Computed values

Task: estimate the PBEsol result for the Ba-Au-Pb compound BaAuPb3 (I4mm).
Answer: unit cell volume 309.0 Å³ and number of atoms in the cell 10

Q: What does r2SCAN+rVV10 give for MgCdSe2 (I-42d)?
A: The unit cell volume is 434.6 Å³ and the number of formula units Z is 4.

Task: estimate the r2SCAN+rVV10 result for the Ir-Pt-Ni compound Ir2PtNi (I-4m2).
Answer: conventional cell volume (8 atoms) 107.7 Å³

Task: estimate the r2SCAN+D3(BJ) result for CH4N2Te (P4/nmm).
Answer: volume of the conventional unit cell 212.8 Å³, number of atoms in the cell 16 and volume per atom 13.30 Å³

Q: What does r²SCAN give for vanadium oxide (V9O22) (P2_1/m)?
A: The unit cell volume is 759.5 Å³, the number of atoms in the cell is 62 and the volume per atom is 12.25 Å³.

Task: estimate the r²SCAN result for CoPdFe6Pt2Ni6 (Cm).
Answer: cell volume V 387.7 Å³ and number of atoms in the cell 32

Task: estimate the PBEsol result for the La-Ni-Al compound LaNi4Al (P-6m2).
Answer: unit cell volume (Z = 1) 86.75 Å³

Task: estimate the SevenNet-0 (machine-learned potential) result for MgTaO3 (Cmcm).
Answer: cell volume V (20 atoms) 311.7 Å³ and volume per atom 15.59 Å³